r2SCAN meta-GGA predicts that orthorhombic BaPtInSn2 [Imm2, #44] has an elastic constant C11 of 95.5 GPa, an elastic constant C12 of 44.6 GPa, an elastic constant C13 of 49.3 GPa, an elastic constant C22 of 95.0 GPa, an elastic constant C23 of 52.2 GPa and an elastic constant C33 of 101 GPa.
r2SCAN meta-GGA gives hexagonal YbCN3H3 [P6_3/m, #176] an elastic constant C11 of 95.1 GPa, an elastic constant C12 of 16.2 GPa, an elastic constant C13 of 16.9 GPa, an elastic constant C33 of 78.8 GPa and an elastic constant C44 of 11.7 GPa.
r²SCAN+rVV10 predicts that hexagonal Sr2AgAuAs2 [P-6m2, #187] has an elastic constant C11 of 145 GPa, an elastic constant C12 of 58.5 GPa, an elastic constant C13 of 27.7 GPa, an elastic constant C33 of 79.2 GPa and an elastic constant C44 of 31.5 GPa.
r2SCAN meta-GGA gives brannerite-type CdV2O6 an elastic constant C11 of 128 GPa, an elastic constant C12 of 87.7 GPa, an elastic constant C13 of 46.5 GPa, an elastic constant C22 of 246 GPa, an elastic constant C23 of 63.6 GPa and an elastic constant C33 of 107 GPa.
r2SCAN meta-GGA predicts that monoclinic Pd7Al3 [C2/m, #12] has an elastic constant C44 of 71.4 GPa, an elastic constant C55 of 51.3 GPa, an elastic constant C66 of 76.3 GPa, an elastic constant C15 of 12.9 GPa, an elastic constant C25 of -0.5 GPa and an elastic constant C35 of -13.2 GPa.
r2SCAN meta-GGA predicts that monoclinic Sr6Ga2RuO12 [C2/m, #12] has an elastic constant C11 of 206 GPa, an elastic constant C12 of 60.5 GPa, an elastic constant C13 of 88.7 GPa, an elastic constant C22 of 207 GPa, an elastic constant C23 of 88.4 GPa and an elastic constant C33 of 234 GPa.
r2SCAN meta-GGA gives orthorhombic BaRh2O4 [Pmmn, #59] an elastic constant C11 of 226 GPa, an elastic constant C12 of 75.2 GPa, an elastic constant C13 of 101 GPa, an elastic constant C22 of 213 GPa, an elastic constant C23 of 80.4 GPa and an elastic constant C33 of 234 GPa.
r2SCAN meta-GGA gives monoclinic Pd2As2O7 [C2/c, #15] an elastic constant C46 of 15.2 GPa.
r2SCAN meta-GGA predicts that orthorhombic Ca2SnGe [Amm2, #38] has an elastic constant C11 of 94.2 GPa, an elastic constant C12 of 23.2 GPa, an elastic constant C13 of 26.6 GPa, an elastic constant C22 of 88.5 GPa, an elastic constant C23 of 22.1 GPa and an elastic constant C33 of 89.6 GPa.
r²SCAN+rVV10 predicts that tetragonal AgMgZn2Se4 [I-42m, #121] (remark: elastically unstable) has an elastic constant C11 of 54.0 GPa, an elastic constant C12 of 61.0 GPa, an elastic constant C13 of 54.9 GPa, an elastic constant C33 of 83.1 GPa, an elastic constant C44 of 18.1 GPa and an elastic constant C66 of 11.2 GPa.
r²SCAN+rVV10 predicts that C15H10ClNO [P-1] has an elastic constant C11 of 25.6 GPa, an elastic constant C12 of 8.9 GPa, an elastic constant C13 of 5.0 GPa, an elastic constant C22 of 17.3 GPa, an elastic constant C23 of 7.5 GPa and an elastic constant C33 of 44.4 GPa.
r²SCAN+U predicts that triclinic Ba9Ca3La4Fe8O30 [P1, #1] has an elastic constant C11 of 152 GPa, an elastic constant C12 of 58.2 GPa, an elastic constant C13 of 59.5 GPa, an elastic constant C22 of 183 GPa, an elastic constant C23 of 72.7 GPa and an elastic constant C33 of 184 GPa.
r²SCAN+rVV10 predicts that triclinic C9H12OS5 [P-1, #2] has an elastic constant C45 of 2.5 GPa, an elastic constant C46 of -0.4 GPa and an elastic constant C56 of -1.6 GPa.
r2SCAN meta-GGA predicts that tetragonal Zr4Ag3 [I4/mmm, #139] has an elastic constant C11 of 160 GPa, an elastic constant C12 of 77.2 GPa, an elastic constant C13 of 101 GPa, an elastic constant C33 of 126 GPa, an elastic constant C44 of 71.3 GPa and an elastic constant C66 of 51.9 GPa.
r2SCAN meta-GGA gives Hf3Pt12Zn [P4/mmm] an elastic constant C11 of 343 GPa, an elastic constant C12 of 191 GPa, an elastic constant C13 of 198 GPa, an elastic constant C33 of 341 GPa, an elastic constant C44 of 127 GPa and an elastic constant C66 of 124 GPa.
r2SCAN meta-GGA predicts that monoclinic Tm2Cr2C3 [C2/m, #12] has an elastic constant C46 of 18.7 GPa.
r2SCAN meta-GGA predicts that tetragonal AgGaGeS4 [I-4, #82] has an elastic constant C16 of -1.1 GPa.
r2SCAN meta-GGA gives monoclinic Ca2HfZrN4 [P2/m, #10] an elastic constant C44 of 120 GPa, an elastic constant C55 of 119 GPa, an elastic constant C66 of 150 GPa, an elastic constant C15 of -2.6 GPa, an elastic constant C25 of 2.7 GPa and an elastic constant C35 of 0.0 GPa.
r²SCAN+rVV10 predicts that Ca2PbI6 [R-3m] has an elastic constant C11 of 30.1 GPa, an elastic constant C12 of 9.4 GPa, an elastic constant C13 of 7.9 GPa, an elastic constant C33 of 19.3 GPa, an elastic constant C44 of 5.6 GPa and an elastic constant C14 of -1.6 GPa.
r2SCAN meta-GGA predicts that monoclinic Y2InSn [P2_1/m, #11] has an elastic constant C44 of 64.1 GPa, an elastic constant C55 of 39.2 GPa, an elastic constant C66 of 32.1 GPa, an elastic constant C15 of -14.0 GPa, an elastic constant C25 of 7.6 GPa and an elastic constant C35 of 1.7 GPa.
r2SCAN meta-GGA gives orthorhombic Pd3Cu3Au2 [Pmmm, #47] an elastic constant C11 of 190 GPa, an elastic constant C12 of 146 GPa, an elastic constant C13 of 158 GPa, an elastic constant C22 of 212 GPa, an elastic constant C23 of 146 GPa and an elastic constant C33 of 214 GPa.
r2SCAN meta-GGA predicts that monoclinic Au7Zn3 [C2/m, #12] has an elastic constant C46 of 3.5 GPa.
r²SCAN+rVV10 gives orthorhombic C12H12CoN10O2 [Aea2, #41] an elastic constant C11 of 68.1 GPa, an elastic constant C12 of 56.0 GPa, an elastic constant C13 of 16.5 GPa, an elastic constant C22 of 84.1 GPa, an elastic constant C23 of 14.3 GPa and an elastic constant C33 of 25.2 GPa.
r2SCAN meta-GGA predicts that hexagonal Hf3O [P6_322, #182] has an elastic constant C11 of 248 GPa, an elastic constant C12 of 125 GPa, an elastic constant C13 of 101 GPa, an elastic constant C33 of 288 GPa and an elastic constant C44 of 101 GPa.
r2SCAN meta-GGA predicts that monoclinic Ca4RhAg [C2/c, #15] has an elastic constant C46 of 2.1 GPa.
r2SCAN meta-GGA gives orthorhombic BaPt3Al5 [Cmcm, #63] an elastic constant C11 of 177 GPa, an elastic constant C12 of 72.5 GPa, an elastic constant C13 of 80.3 GPa, an elastic constant C22 of 220 GPa, an elastic constant C23 of 66.6 GPa and an elastic constant C33 of 154 GPa.
r2SCAN meta-GGA gives tetragonal EuZn11 [I4_1/amd, #141] an elastic constant C11 of 169 GPa, an elastic constant C12 of 43.6 GPa, an elastic constant C13 of 43.9 GPa, an elastic constant C33 of 174 GPa, an elastic constant C44 of 60.8 GPa and an elastic constant C66 of 53.3 GPa.
r2SCAN meta-GGA gives orthorhombic V3Ru2Pt3 [Immm, #71] an elastic constant C44 of 179 GPa, an elastic constant C55 of 137 GPa and an elastic constant C66 of 168 GPa.
r²SCAN+rVV10 gives monoclinic SrTe2F10 [C2/c, #15] an elastic constant C44 of 19.6 GPa, an elastic constant C55 of 21.4 GPa, an elastic constant C66 of 12.1 GPa, an elastic constant C15 of -2.2 GPa, an elastic constant C25 of -1.5 GPa and an elastic constant C35 of 8.4 GPa.
r²SCAN+rVV10 predicts that LiTl2RhCl6 [P-3m1] has an elastic constant C11 of 48.1 GPa, an elastic constant C12 of 16.9 GPa, an elastic constant C13 of 6.3 GPa, an elastic constant C33 of 38.6 GPa, an elastic constant C44 of 1.7 GPa and an elastic constant C14 of 0.9 GPa.
r2SCAN meta-GGA gives Li3BP2O8 [P-1] an elastic constant C44 of 46.2 GPa, an elastic constant C55 of 39.0 GPa, an elastic constant C66 of 46.9 GPa, an elastic constant C14 of -1.6 GPa, an elastic constant C15 of -0.1 GPa and an elastic constant C16 of 1.3 GPa.
r2SCAN meta-GGA gives monoclinic Cu2O(AsO4) [Pc, #7] an elastic constant C11 of 159 GPa, an elastic constant C12 of 51.4 GPa, an elastic constant C13 of 55.7 GPa, an elastic constant C22 of 87.6 GPa, an elastic constant C23 of 33.7 GPa and an elastic constant C33 of 149 GPa.